According to r2SCAN, Na2Zn5Sc2S9 in P3m1 has a unit cell volume (18 atoms) of 357.8 Å³. At the HSE06+D3 level, Sc2CBr2 in P-3m1 shows a volume of the unit cell of 95.40 Å³ and a number of atoms in the cell of 5. At the MACE-MPA-0 (machine-learned potential) level, LaLuTi2O6 in P4/mmm shows a cell volume V of 118.9 Å³ and a number of formula units Z of 1. At the r²SCAN+U level, Li2CuFeO4 in P2/m shows a unit cell volume of 70.88 Å³ and a number of formula units Z of 1. At the PBEsol level, MgRh2Ga in Fm-3m shows a conventional cell volume (16 atoms) of 220.1 Å³. According to HSE06, BiAsO3 in P21/c has a unit cell volume (20 atoms) of 326.0 Å³. At the PBEsol level, Sn3Ge4S3Se4 in R3m shows a unit-cell volume (hexagonal axes, Z = 3) of 944.3 Å³ and a volume per atom of 22.48 Å³. At the r²SCAN+U level, Mo2HF7 in I41md shows a unit cell volume of 672.8 Å³ and a number of atoms in the cell of 40. At the PET-OMat-S (machine-learned potential) level, Ca3FeNb2O9 in P-3m1 shows a volume of the unit cell of 190.7 Å³ and a number of formula units Z of 1. According to PBEsol, TaNi2Al in Fm-3m has a cell volume V of 207.5 Å³, a number of formula units Z of 4 and a volume per atom of 12.97 Å³. According to MEAM (force field), Fe2CoNi in P4/mmm has a volume of the unit cell (Z = 1) of 46.23 Å³. According to MACE-MPA-0 (machine-learned potential), SrLaScSnO6 in R3 has a unit-cell volume (hexagonal axes) of 410.5 Å³ and a number of atoms in the cell of 30. At the PBEsol level, MgLuIn3Ga3 in P-4m2 shows a unit cell volume (Z = 1) of 165.5 Å³. According to EAM (force field), Pt2Cu5Ni in I4/mmm has a cell volume of 187.8 Å³ and a number of atoms in the cell of 16. According to r2SCAN, ScTiFe3Re in R3m (remark: not the ground state; doubtful) has a unit cell volume (hexagonal axes) of 261.7 Å³, a number of atoms in the cell of 18 and a volume per atom of 14.54 Å³. According to PBEsol+D3, LiSbS2 in R-3m has a volume of the unit cell (hexagonal axes) of 235.2 Å³, a number of atoms in the cell of 12 and a volume per atom of 19.60 Å³. According to r²SCAN+rVV10, Rb6H2ICl3 in C2/m has a unit cell volume of 853.0 Å³, a number of formula units Z of 2 and a volume per atom of 35.54 Å³. At the PBEsol level, Na3Li3Sb2 in P-6m2 shows a volume of the conventional unit cell of 195.6 Å³, a number of atoms in the cell of 8 and a volume per atom of 24.45 Å³. According to r²SCAN+U, BeCoSiO4 in I-4 has a cell volume V (Z = 2) of 145.9 Å³. According to r²SCAN+U, BaDyFe4O7 in C2 has a conventional cell volume (Z = 2) of 357.8 Å³. At the HSE06 level, HfZr7C4N in R3m shows a unit cell volume (hexagonal axes, 39 atoms) of 606.6 Å³ and a volume per atom of 15.55 Å³. According to r²SCAN+rVV10, K3Na3Bi2 in P-4m2 has a unit cell volume of 255.4 Å³, a number of formula units Z of 1 and a volume per atom of 31.93 Å³. At the r2SCAN level, In2GaNSb2 in P3m1 shows a cell volume (Z = 2) of 311.2 Å³. According to PBEsol, AuAg5 in P-62m has a unit cell volume (Z = 1) of 100.4 Å³. According to r²SCAN+U, Ba2VO(PO4)2 in C2/c has a volume of the unit cell of 857.4 Å³, a number of formula units Z of 4 and a volume per atom of 15.31 Å³. At the r²SCAN+rVV10 level, Sr2(HSO4)2(SO4) in C2/c shows a cell volume of 953.8 Å³ and a number of atoms in the cell of 76. According to PET-OMat-S (machine-learned potential), Zr2WCo3AlGe2 in Pm has a volume of the conventional unit cell of 134.3 Å³ and a number of atoms in the cell of 9. According to r²SCAN+rVV10, C13H11Cl2NO4 in P-1 has a volume of the conventional unit cell (Z = 2) of 631.8 Å³. At the LDA level, Ba4Sn2Bi5 in P2/m shows a unit cell volume (Z = 1) of 394.1 Å³. At the r2SCAN level, Zr(CN2)2 in P42/mnm shows a conventional cell volume (14 atoms) of 244.7 Å³ and a volume per atom of 17.48 Å³. According to r²SCAN+rVV10, Rb2LiVBr6 in C2/m has a unit-cell volume of 582.4 Å³, a number of atoms in the cell of 20 and a volume per atom of 29.12 Å³. At the WC level, In3PSb2 in I-4m2 shows a volume of the conventional unit cell of 376.3 Å³ and a number of formula units Z of 2.